Computed values

C15H15F2N3O4S (space group P-1) was studied in r²SCAN+rVV10, where its electron effective mass m_e* along the c direction equals 4.0 m0.